rigid-ion Morse (force field) gives CoMgO2 (space group Pmn2_1, no. 31) a unit cell volume of 96.17 Å³, a number of formula units Z of 2 and a volume per atom of 12.02 Å³.

DFT (PBEsol) predicts that In5GaN3Sb3 (space group Pmm2, no. 25) has a unit cell volume of 255.2 Å³ and a number of formula units Z of 1.

DFT (r2SCAN) predicts that Pt2GdGe2 (space group P4/nmm, no. 129) has a unit cell volume of 185.9 Å³ and a number of atoms in the cell of 10.

DFT (LDA) gives CuSiAsS (space group R3m, no. 160) a unit cell volume (hexagonal axes) of 219.8 Å³ and a number of atoms in the cell of 12.

DFT (PBEsol) predicts that PdNi2B (space group Cmcm) has a unit cell volume of 162.3 Å³ and a number of atoms in the cell of 16.

DFT (r2SCAN) gives Ir3CsTe8 (space group P-1, no. 2) a unit cell volume (24 atoms) of 760.8 Å³ and a volume per atom of 31.70 Å³.

DFT (r2SCAN) gives ZnRhNiZr (space group F-43m, no. 216) a unit cell volume of 235.7 Å³ and a number of atoms in the cell of 16.

MACE-MPA-0 (machine-learned potential) gives LiSbS2 (space group P4/mmm, no. 123) a unit cell volume (4 atoms) of 79.93 Å³.